Simulation summary

At the DFT (PBEsol) level, tungsten monosulfide (space group I4<sub>1</sub>md, tetragonal) shows a volume per atom of 14.2 A^3/atom.